Computed values

When TaNbBi2 (Pmm2) (+2% biaxial strain in the (010) plane) is calculated with r2SCAN, the maximum distance from Nb to its first-shell neighbors is 2.896 Å and the perpendicular strain ε⊥ along the (010) normal is -2.498 %.
We ran r2SCAN+D3(BJ) on InNbS3 (P21/m) (under biaxial strain of +1% in the (100) plane) and found that its maximum distance from Nb to its first-shell neighbors is 2.623 Å and its perpendicular strain ε⊥ along the (100) normal is -0.555 %.